formula	symmetry	theory	result
H3 I1 Si1	P2_1/c, No. 14	r2SCAN+D4	unit cell volume (20 atoms) 393.0 Å³; volume per atom 19.65 Å³
Cr1 N3 Ti2	Immm, No. 71	SevenNet-0 (machine-learned potential)	unit-cell volume 111.7 Å³; number of formula units Z 2; volume per atom 9.310 Å³
Au2 In1 Sn1	P4/mmm, No. 123	PBE	unit cell volume (Z = 1) 88.05 Å³
K2Al2As2O	P-1	PBEsol	conventional cell volume (7 atoms) 155.1 Å³; volume per atom 22.15 Å³